Computed values

According to PET-OMat-S (machine-learned potential), Cu2AgBr4 in I-4, tetragonal has a lowest zone-center optical phonon frequency (negative if imaginary) of 35.38 cm⁻¹.

According to r2SCAN+rVV10, Bi2Mn2Ba2O in P63/mmc, hexagonal (calculated at 300 K) has a heat-carrier mean free path (median) of 34 nm, a median vg of heat-carrying phonons of 1.6 km/s and a κ-weighted median phonon relaxation time of 25 ps.

At the r2SCAN+SOC level, mobile holes (h⁺) in Bi2Ca4O9 in P-3c1, trigonal shows an absolute Seebeck coefficient S(T = 900 K) at doping level N = 1e+18 cm⁻³ of 842 uV/K, an absolute Seebeck coefficient S(T = 900 K) at doping level N = 1e+19 cm⁻³ of 644 uV/K, an absolute Seebeck coefficient S(T = 900 K) at doping level N = 1e+20 cm⁻³ of 446 uV/K and an absolute Seebeck coefficient S(T = 900 K) at doping level N = 1e+21 cm⁻³ of 250 uV/K.

According to r2SCAN, the (110) face of half-Heusler PtErSb (terminated by PtErSb over PtErSb) has a change in distance of the outermost Er atoms from the slab midplane on relaxation of -0.04 Å, a change in distance of the outermost Pt atoms from the slab midplane on relaxation of -0.21 Å and a change in distance of the outermost Sb atoms from the slab midplane on relaxation of 0.15 Å.

At the r2SCAN+rVV10 level, Bi2RhSr in Immm, orthorhombic shows an incompressibility of 67 GPa.

According to r2SCAN+rVV10, Fm-3m GeTe(110) on I-42d ZnGeAs2(101) has an ideal work of separation (W_sep) of 0.50 J/m² and a minimum distance across the interface d_min of 2.58 Å.

At the r2SCAN+rVV10 level, orthorhombic LiC(011) grown on tetragonal SnO2(100), lattice match 3 shows an ideal work of separation (W_sep) of 1.19 J/m², a minimum distance across the interface d_min of 1.74 Å and a potential step due to the interface dipole of -2.72 eV.

At the HSE06 level, HfCu4Te4 in I-42m, tetragonal shows an ion-clamped dielectric constant of 8.55, an optical refractive index of 2.92, an optical birefringence of 0.020, a normal-incidence reflectance below the band gap of 0.241 and an electronic dipole polarizability of 37.2 Å³ per formula unit.

According to r2SCAN+rVV10, Ga2LiNaSe4 in I-4, tetragonal has a volume of 24.7 Å^3/atom.

At the r2SCAN level, SnPt9Zr2 in P4/mmm, tetragonal shows a plasma frequency of 1.64 eV, a root-mean-square Fermi velocity of 2.87 ×10⁵ m/s, a ρ·λ of 59.7 ×10⁻¹⁶ Ω m², a minimum plasma frequency of 1.36 eV, a largest principal value of ωp of 1.77 eV and a resistivity scaling figure of merit ρλ for the best axis of 51.8 ×10⁻¹⁶ Ω m².

At the r2SCAN+rVV10 level, the (001) face of C7H2N2S2F3 in P-1, triclinic shows a specific surface energy of 0.12 J/m².

At the r2SCAN level, the (001) face of ReSc3O in C2/m, monoclinic shows a specific surface energy of 1.31 J/m².